Computed values

PBE+U gives Ag4CrF7 in F-43m a cell volume V (Z = 4) of 901.4 Å³ and a volume per atom of 18.78 Å³. DFT-LDA gives Li2HF in C2/m a volume of the unit cell (Z = 6) of 186.6 Å³. DFT (PBEsol) gives CsGaSi7Te12 in P1 a unit cell volume of 922.7 Å³ and a number of formula units Z of 1. DFT (r2SCAN) gives C40 vanadium disilicide a unit cell volume of 112.5 Å³ and a number of atoms in the cell of 9. r2SCAN+rVV10 predicts that Ba3In2O5Cl2 in I4/mmm has a volume of the conventional unit cell of 447.4 Å³ and a number of formula units Z of 2. hybrid DFT (HSE06) predicts that ZnZrNb2O8 in P2 has a conventional cell volume (12 atoms) of 139.4 Å³. DFT (r2SCAN) gives BaIr2O6 in P4/m a volume of the conventional unit cell of 582.3 Å³ and a number of formula units Z of 5. DFT (r2SCAN) gives BiPtIr2O6 in Cmmm a conventional cell volume of 243.4 Å³, a number of atoms in the cell of 20 and a volume per atom of 12.17 Å³. DFT (r2SCAN) gives Co5GeSi4 in P4/m a unit cell volume of 107.6 Å³, a number of formula units Z of 1 and a volume per atom of 10.76 Å³. r2SCAN+rVV10 gives Cs3B2C6 in R-3m a cell volume (hexagonal axes, Z = 3) of 1086 Å³. PBE0 gives Ca3Si2O4(CN2)3 in P-31m a unit cell volume (54 atoms) of 769.5 Å³. DFT (PBEsol) gives Sn2Si2CGe3 in Amm2 a volume of the unit cell of 340.7 Å³, a number of atoms in the cell of 16 and a volume per atom of 21.29 Å³. DFT (r2SCAN) gives ScMgIr2 in Fm-3m a volume of the conventional unit cell (Z = 4) of 250.6 Å³. PET-OMat-S (machine-learned potential) gives triniobium aluminide (Nb3Al) in P4/mmm a unit cell volume (Z = 1) of 70.97 Å³. DFT (r2SCAN) predicts that NH4Ga(HPO3)2 in P63 has a unit cell volume (Z = 2) of 309.8 Å³ and a volume per atom of 9.680 Å³. hybrid DFT (HSE06) gives MgScNi4 in F-43m a conventional cell volume of 313.8 Å³, a number of atoms in the cell of 24 and a volume per atom of 13.07 Å³. BEEF-vdW predicts that MoCu4 in R-3m has a unit cell volume (hexagonal axes, Z = 3) of 199.0 Å³. DFT (PBEsol) gives Ca2Sc2CAs2 in P-6m2 a unit cell volume of 158.7 Å³ and a number of formula units Z of 1. DFT (r2SCAN) gives sodium digermanate (Na2Ge2O5) in P4/nmm a cell volume of 216.9 Å³ and a number of atoms in the cell of 18. DFT (r2SCAN) gives kappa-sodium disilicate a unit cell volume (36 atoms) of 465.5 Å³. r2SCAN+rVV10 predicts that PdSe4Cl2 in I4mm has a unit cell volume (28 atoms) of 732.5 Å³ and a volume per atom of 26.16 Å³. CHGNet 0.3.0 (machine-learned potential) predicts that Sr2CdAlBi4 in I-4m2 (remark: doubtful: it relaxed to a cell whose proportions differ from the given one's by over 8%) has a unit cell volume (Z = 2) of 508.9 Å³. DFT (r2SCAN) predicts that Ca2Cu2Ga in Immm has a unit cell volume of 205.0 Å³ and a number of formula units Z of 2. DFT (PBEsol) predicts that zinc pyrophosphate (Zn2P2O7) in C2/c has a cell volume V of 492.8 Å³ and a number of atoms in the cell of 44.